With DFT-r2SCAN, we obtain for M'-TaYO4 in P2/c a theoretical hydrostatic deformation potential of the lowest direct gap (dE/d ln V) of -1.48 eV and a bulk modulus (K) of 150 GPa.

Calculations on Ba3NdRu2O9 in P63/mmc with DFT-r2SCAN (remark: 4f levels left out; 4f moments left out) yield a theoretical hydrostatic deformation potential of the lowest direct gap (dE/d ln V) of 2.50 eV, a logarithmic volume derivative of the magnetic moment of 0.15 and a bulk modulus (K) of 123 GPa.